When Be4BN (space group No. 123) is calculated with DFT (r2SCAN), the volume of the conventional unit cell (Z = 1) is 42.84 Å³. We ran HSE06+D3(BJ) on AgBiOSe (space group No. 129) and found that its volume of the conventional unit cell (Z = 2) is 143.9 Å³. We ran PW91 on B2 TiAu (space group No. 221) and found that its volume of the conventional unit cell is 35.15 Å³ and its number of formula units Z is 1. When cobalt disilicide (space group No. 123) is calculated with PET-OMat-S (machine-learned potential), the volume of the conventional unit cell (Z = 1) is 38.09 Å³. When TaSbO5 (space group No. 65) is calculated with DFT-PBE, the volume of the conventional unit cell (28 atoms) is 532.1 Å³ and the volume per atom is 19.00 Å³. When SrPd3AgAu (space group No. 187) is calculated with DFT (r2SCAN), the volume of the conventional unit cell is 117.8 Å³ and the number of atoms in the cell is 6. When CrRhF6 (space group P-31c) is calculated with MACE-MPA-0 (machine-learned potential), the volume of the conventional unit cell (16 atoms) is 197.2 Å³. We ran PET-OMat-S (machine-learned potential) on tungsten digermanide (space group No. 139) and found that its volume of the conventional unit cell (6 atoms) is 92.68 Å³. When LaCu4Zn2 (space group I4/mmm) is calculated with DFT-PBEsol, the volume of the conventional unit cell (Z = 2) is 209.2 Å³. We ran DFT (r2SCAN) on InZr2TiN5 (space group No. 8) and found that its volume of the conventional unit cell is 2193 Å³, its number of formula units Z is 16 and its volume per atom is 15.23 Å³. When LiRhPtGa (space group No. 216) is calculated with DFT (r2SCAN), the volume of the conventional unit cell (Z = 4) is 208.5 Å³. When Ca2Zn2SiGe (space group No. 187) is calculated with HSE12+SOC, the volume of the conventional unit cell is 130.1 Å³ and the number of formula units Z is 1. When Zn3BeTe4 (space group No. 121) is calculated with r2SCAN+rVV10, the volume of the conventional unit cell is 426.6 Å³ and the number of formula units Z is 2. We ran rev-vdW-DF2 on ScBiO2Se (space group Cmcm) and found that its volume of the conventional unit cell is 340.3 Å³, its number of atoms in the cell is 20 and its volume per atom is 17.02 Å³. We ran PET-OMat-S (machine-learned potential) on Fe5Co3 (space group No. 139) and found that its volume of the conventional unit cell (16 atoms) is 183.8 Å³. When Y6PdAu5 (space group Cmmm) is calculated with DFT (r2SCAN), the volume of the conventional unit cell (24 atoms) is 547.0 Å³. We ran DFT (r2SCAN) on Ag2CoAl3 (space group No. 156) and found that its volume of the conventional unit cell is 91.72 Å³ and its number of formula units Z is 1. We ran PET-MAD-S 1.6 (machine-learned potential) on Cu2HgSiSeTe3 (space group No. 1) and found that its volume of the conventional unit cell is 214.0 Å³ and its number of atoms in the cell is 8. We ran PET-MAD-S 1.6+D3(BJ) (machine-learned potential) on Cs3ClBr2 (space group No. 164) and found that its volume of the conventional unit cell is 272.8 Å³ and its number of formula units Z is 1. We ran r2SCAN+rVV10 on KNaTeS2 (space group No. 36) and found that its volume of the conventional unit cell (Z = 4) is 526.8 Å³. We ran DFT (r2SCAN) on Ni3Bi2Se2 (space group C2/m) and found that its volume of the conventional unit cell (28 atoms) is 546.0 Å³ and its volume per atom is 19.50 Å³. We ran r2SCAN+D4 on LiCdInTe2Se (space group No. 1) and found that its volume of the conventional unit cell (6 atoms) is 186.1 Å³. We ran DFT (r2SCAN) on Fe2IrPd (space group Pmmm) and found that its volume of the conventional unit cell (4 atoms) is 54.24 Å³ and its volume per atom is 13.56 Å³. When Li3Ni2H10 (space group No. 69) is calculated with DFT (r2SCAN), the volume of the conventional unit cell is 496.2 Å³ and the number of atoms in the cell is 60.